Computed values

Q: What does DFT (r2SCAN) give for Dy3WO9B in P63, no. 173 (600 K)?
A: The frequency below which heat is carried (50%) is 47 cm-1 and the frequency below which heat is carried (90%) is 260 cm-1.

Q: What does DFT (r2SCAN) give for TaSrAsO6 in P312, no. 149 (600 K)?
A: The frequency below which heat is carried (50%) is 58 cm-1 and the frequency below which heat is carried (90%) is 155 cm-1.

Task: estimate the DFT (r2SCAN) result for MnCN2 in R-3m (at 600 K).
Answer: frequency below which heat is carried (50%) 95 cm-1 and frequency below which heat is carried (90%) 229 cm-1

Q: What does r²SCAN+rVV10 give for Mn2SnSe4 in Pnma (at 300 K)?
A: The frequency below which heat is carried (50%) is 32 cm-1 and the frequency below which heat is carried (90%) is 76 cm-1.

Q: What does r²SCAN+rVV10 give for the barium strontium bismuth oxide BaSr3Bi2O in I4mm, no. 107 (600 K)?
A: The frequency below which heat is carried (50%) is 39 cm-1 and the frequency below which heat is carried (90%) is 117 cm-1.

Task: estimate the r²SCAN+rVV10 result for the barium silver bismuth sulfide BaAgBiS3 in P21/m, no. 11 (300 K).
Answer: frequency below which heat is carried (50%) 27 cm-1 and frequency below which heat is carried (90%) 95 cm-1

Task: estimate the DFT (r2SCAN) result for the lutetium sulfide Lu2S3 in R-3c, no. 167 (300 K).
Answer: frequency below which heat is carried (50%) 36 cm-1 and frequency below which heat is carried (90%) 97 cm-1

Q: What does DFT (r2SCAN) give for the lithium lanthanum arsenide Li3LaAs2 in P-3m1, no. 164 (300 K)?
A: The frequency below which heat is carried (50%) is 57 cm-1 and the frequency below which heat is carried (90%) is 128 cm-1.

Q: What does DFT (r2SCAN) give for the magnesium palladium oxide Mg2PdO4 in Cmmm, no. 65 (600 K)?
A: The frequency below which heat is carried (50%) is 150 cm-1 and the frequency below which heat is carried (90%) is 338 cm-1.

Q: What does DFT (r2SCAN) give for the iridium fluoride IrF3 in R-3c, no. 167 (300 K)?
A: The frequency below which heat is carried (50%) is 73 cm-1 and the frequency below which heat is carried (90%) is 134 cm-1.

Task: estimate the r²SCAN+rVV10 result for 6R-PbI2 in R-3m (at 300 K).
Answer: frequency below which heat is carried (50%) 22 cm-1 and frequency below which heat is carried (90%) 84 cm-1

Task: estimate the DFT (r2SCAN) result for Ba7Cl2F12 in P-6, no. 174 (300 K).
Answer: frequency below which heat is carried (50%) 33 cm-1 and frequency below which heat is carried (90%) 102 cm-1

Task: estimate the DFT (r2SCAN) result for Tb2SiO4Se in Pbcm (at 600 K).
Answer: frequency below which heat is carried (50%) 54 cm-1 and frequency below which heat is carried (90%) 332 cm-1

Q: What does DFT (r2SCAN) give for FeSeS in Pmn21, no. 31 (600 K)?
A: The frequency below which heat is carried (50%) is 121 cm-1 and the frequency below which heat is carried (90%) is 238 cm-1.

Task: estimate the r²SCAN+U result for CrY2SbO7 in Imma, no. 74 (300 K).
Answer: frequency below which heat is carried (50%) 74 cm-1 and frequency below which heat is carried (90%) 229 cm-1

Q: What does DFT (r2SCAN) give for Sr2Si5N8 in Pmn21, no. 31 (600 K)?
A: The frequency below which heat is carried (50%) is 303 cm-1 and the frequency below which heat is carried (90%) is 685 cm-1.